| Crystal | Space group | Method | Result |
|---|---|---|---|
| BaF$_3$ | Pmmn | r²SCAN | elastic constant (C11) 99.6 GPa; elastic constant (C12) 45.3 GPa; elastic constant (C13) 43.5 GPa; elastic constant (C22) 87.4 GPa; elastic constant (C23) 53.8 GPa; elastic constant (C33) 64.6 GPa |
| Y$_2$PdCuGa$_4$ | Amm2 | r²SCAN | elastic constant (C11) 167 GPa; elastic constant (C12) 86.7 GPa; elastic constant (C13) 44.4 GPa; elastic constant (C22) 181 GPa; elastic constant (C23) 58.2 GPa; elastic constant (C33) 186 GPa |
| LiSb$_3$O$_8$ | P2$_1$/c | r²SCAN | elastic constant (C11) 258 GPa; elastic constant (C12) 120 GPa; elastic constant (C13) 92.6 GPa; elastic constant (C22) 206 GPa; elastic constant (C23) 95.4 GPa; elastic constant (C33) 305 GPa |
| C6H14Cl6N2Pt | R-3m | r2SCAN+rVV10 | elastic constant (C11) 33.1 GPa; elastic constant (C12) 13.3 GPa; elastic constant (C13) 10.8 GPa; elastic constant (C33) 60.2 GPa; elastic constant (C44) 7.1 GPa; elastic constant (C14) -4.5 GPa |
| sulfospurrite (Ca$_5$Si$_2$O$_8$(SO$_4$)) | - | r²SCAN | elastic constant (C44) 50.9 GPa; elastic constant (C55) 35.5 GPa; elastic constant (C66) 44.5 GPa |
| BaRh$_2$In$_2$ | C2/m | r²SCAN | elastic constant (C46) 9.7 GPa |
| Ag2HgSI2 | Cmc21 | r2SCAN+rVV10 and r2SCAN | elastic constant (C11) 41.5 GPa; elastic constant (C12) 29.5 GPa; elastic constant (C13) 25.8 GPa; elastic constant (C22) 36.5 GPa; elastic constant (C23) 20.0 GPa; elastic constant (C33) 45.1 GPa |
| La$_4$SiSeS$_2$ | P2/m | r2SCAN+rVV10 | elastic constant (C11) 126 GPa; elastic constant (C12) 40.4 GPa; elastic constant (C13) 56.4 GPa; elastic constant (C22) 129 GPa; elastic constant (C23) 57.9 GPa; elastic constant (C33) 110 GPa |
| Nd$_2$Ti$_4$O$_{11}$ | C2/c | r²SCAN | elastic constant (C44) 77.0 GPa; elastic constant (C55) 79.1 GPa; elastic constant (C66) 70.4 GPa; elastic constant (C15) 12.0 GPa; elastic constant (C25) -7.8 GPa; elastic constant (C35) -10.3 GPa |
| La$_3$Zn$_4$Sn$_2$ | C2/m | r²SCAN | elastic constant (C46) -3.0 GPa |
| Hf$_2$TiNi$_2$Pd$_2$As$_4$ | Pm | r²SCAN | elastic constant (C46) 3.4 GPa |
| C12H18N8O6 | P-1 | r2SCAN+rVV10 | elastic constant (C45) 0.4 GPa; elastic constant (C46) -0.4 GPa; elastic constant (C56) -0.9 GPa |
| Ag2TeSeS2 | Cc | r2SCAN+rVV10 | elastic constant (C44) 10.9 GPa; elastic constant (C55) 9.5 GPa; elastic constant (C66) 15.0 GPa; elastic constant (C15) 2.4 GPa; elastic constant (C25) 9.4 GPa; elastic constant (C35) 9.9 GPa |
| Ti$_5$TaRu$_6$ | Immm | r²SCAN | elastic constant (C11) 390 GPa; elastic constant (C12) 129 GPa; elastic constant (C13) 194 GPa; elastic constant (C22) 457 GPa; elastic constant (C23) 129 GPa; elastic constant (C33) 390 GPa |
| Cu$_6$OF$_{11}$ | P1 | r²SCAN | elastic constant (C24) -3.4 GPa; elastic constant (C25) -0.6 GPa; elastic constant (C26) -23.2 GPa; elastic constant (C34) -5.5 GPa; elastic constant (C35) -2.8 GPa; elastic constant (C36) -4.7 GPa |
| CrNpOS$_2$ | C2/m | r²SCAN | elastic constant (C11) 172 GPa; elastic constant (C12) 74.4 GPa; elastic constant (C13) 66.2 GPa; elastic constant (C22) 200 GPa; elastic constant (C23) 72.4 GPa; elastic constant (C33) 213 GPa |
| LaGaSe$_2$ | Pmc2$_1$ | r2SCAN+rVV10 | elastic constant (C11) 99.3 GPa; elastic constant (C12) 41.4 GPa; elastic constant (C13) 46.2 GPa; elastic constant (C22) 142 GPa; elastic constant (C23) 39.6 GPa; elastic constant (C33) 96.5 GPa |
| CaLaPd$_2$Ge$_4$ | Amm2 | r²SCAN | elastic constant (C44) 29.1 GPa; elastic constant (C55) 41.3 GPa; elastic constant (C66) 33.6 GPa |
| Cu$_2$O | Imma | r²SCAN | elastic constant (C11) 70.3 GPa; elastic constant (C12) 73.7 GPa; elastic constant (C13) 30.7 GPa; elastic constant (C22) 355 GPa; elastic constant (C23) 29.2 GPa; elastic constant (C33) 36.7 GPa |
| K2SnO3 | Pnma | r²SCAN | elastic constant (C44) 17.8 GPa; elastic constant (C55) 31.7 GPa; elastic constant (C66) 13.6 GPa |
| Ni$_2$PdSb | Pmmn | r²SCAN | elastic constant (C44) 51.4 GPa; elastic constant (C55) 20.8 GPa; elastic constant (C66) 59.4 GPa |
| Sc$_3$ZrNi$_2$ | Pmc2$_1$ | r²SCAN | elastic constant (C11) 134 GPa; elastic constant (C12) 73.2 GPa; elastic constant (C13) 63.4 GPa; elastic constant (C22) 142 GPa; elastic constant (C23) 73.7 GPa; elastic constant (C33) 120 GPa |
| YZr$_5$N$_4$ | C2/m | r²SCAN | elastic constant (C11) 343 GPa; elastic constant (C12) 104 GPa; elastic constant (C13) 114 GPa; elastic constant (C22) 352 GPa; elastic constant (C23) 83.9 GPa; elastic constant (C33) 307 GPa |
| Mg$_8$Au$_2$Al | Imm2 | r²SCAN | elastic constant (C44) 46.3 GPa; elastic constant (C55) 20.7 GPa; elastic constant (C66) 56.6 GPa |
| HfTi$_2$NiRh$_2$Al$_3$ | Amm2 | r²SCAN | elastic constant (C44) 75.4 GPa; elastic constant (C55) 99.5 GPa; elastic constant (C66) 93.0 GPa |
| Cu$_2$GaTe$_2$Se | Cc | r2SCAN+rVV10 | elastic constant (C11) 103 GPa; elastic constant (C12) 49.5 GPa; elastic constant (C13) 44.6 GPa; elastic constant (C22) 104 GPa; elastic constant (C23) 42.1 GPa; elastic constant (C33) 102 GPa |
| NiCo$_2$SiO$_4$ | Cm | r2SCAN+U | elastic constant (C11) 129 GPa; elastic constant (C12) 79.4 GPa; elastic constant (C13) 109 GPa; elastic constant (C22) 301 GPa; elastic constant (C23) 125 GPa; elastic constant (C33) 170 GPa |
| Zr$_3$GaC | Cmcm | r²SCAN | elastic constant (C11) 269 GPa; elastic constant (C12) 95.4 GPa; elastic constant (C13) 76.2 GPa; elastic constant (C22) 204 GPa; elastic constant (C23) 83.8 GPa; elastic constant (C33) 286 GPa |
| ZrAgB | Cmcm | r²SCAN | elastic constant (C11) 251 GPa; elastic constant (C12) 119 GPa; elastic constant (C13) 112 GPa; elastic constant (C22) 204 GPa; elastic constant (C23) 95.2 GPa; elastic constant (C33) 323 GPa |
| Cu$_3$TaSe$_3$S | R3m | r²SCAN | elastic constant (C11) 74.1 GPa; elastic constant (C12) 22.3 GPa; elastic constant (C13) 24.6 GPa; elastic constant (C33) 63.0 GPa; elastic constant (C44) 28.7 GPa; elastic constant (C14) 6.6 GPa |
| Zn$_3$Sn | P$\bar{1}$ | r²SCAN | elastic constant (C44) 26.6 GPa; elastic constant (C55) 26.2 GPa; elastic constant (C66) 37.7 GPa; elastic constant (C14) -5.3 GPa; elastic constant (C15) -9.2 GPa; elastic constant (C16) 3.4 GPa |
| CaMo$_2$O$_4$ | Pmmn | r2SCAN+U | elastic constant (C44) 43.6 GPa; elastic constant (C55) 49.3 GPa; elastic constant (C66) 24.4 GPa |